Computed values

With DFT (LDA), we obtain for CsKPb2O3 in C2, #5 a harmonic mean of the directional hole effective masses of 0.324 m_0 and a mixing enthalpy with respect to I213 K2Pb2O3 and I213 Cs2Pb2O3 of 16.83 meV atom⁻¹.